At the r2SCAN+rVV10 level, RbDyS2 (R-3m) shows an average on-site IFC (Rb) of 40 N/m, an average on-site IFC (Dy) of 136 N/m and an average on-site IFC (S) of 98 N/m. At the r²SCAN level, tetragonal dysprosium vanadium oxide (DyVO4) (I41/a, no. 88) shows an average on-site IFC (Dy) of 199 N/m, an average on-site IFC (V) of 725 N/m and an average on-site IFC (O) of 237 N/m. According to r2SCAN+U, β-CoB4O7 has an average on-site IFC (Co) of 178 N/m, an average on-site IFC (B) of 501 N/m and an average on-site IFC (O) of 427 N/m. According to r²SCAN, trigonal ZnCrTeO6 (P-31c, no. 163) has an average on-site IFC (Zn) of 83 N/m, an average on-site IFC (Cr) of 445 N/m, an average on-site IFC (Te) of 690 N/m and an average on-site IFC (O) of 240 N/m. At the r2SCAN+U level, AgCoIrF6 (P-31c) shows an average on-site IFC (Ag) of 57 N/m, an average on-site IFC (Co) of 197 N/m, an average on-site IFC (Ir) of 620 N/m and an average on-site IFC (F) of 135 N/m. According to r2SCAN+rVV10, monoclinic cadmium gallium chloride (CdGa2Cl8) (C2/m, no. 12) has an average on-site IFC (Cd) of 90 N/m, an average on-site IFC (Ga) of 236 N/m and an average on-site IFC (Cl) of 93 N/m. At the r²SCAN level, Nd2Ru2O7 (Fd-3m) shows an average on-site IFC (Nd) of 212 N/m, an average on-site IFC (Ru) of 396 N/m and an average on-site IFC (O) of 183 N/m. At the r²SCAN level, orthorhombic yttrium scandium sulfide (YScS3) (Pnma, no. 62) shows an average on-site IFC (Y) of 111 N/m, an average on-site IFC (Sc) of 131 N/m and an average on-site IFC (S) of 113 N/m. At the r²SCAN level, rhombohedral KClF6 (R-3, no. 148) shows an average on-site IFC (K) of 26 N/m, an average on-site IFC (Cl) of 580 N/m and an average on-site IFC (F) of 88 N/m. According to r²SCAN, rhombohedral Ag6TeO6 (R-3, no. 148) has an average on-site IFC (Ag) of 97 N/m, an average on-site IFC (Te) of 588 N/m and an average on-site IFC (O) of 177 N/m. At the r²SCAN level, hexagonal copper hydride (CuH) (P63mc, no. 186) shows an average on-site IFC (Cu) of 73 N/m and an average on-site IFC (H) of 72 N/m. According to r2SCAN+rVV10, KPb2Br5 (I4/mcm) has an average on-site IFC (K) of 17 N/m, an average on-site IFC (Pb) of 54 N/m and an average on-site IFC (Br) of 43 N/m.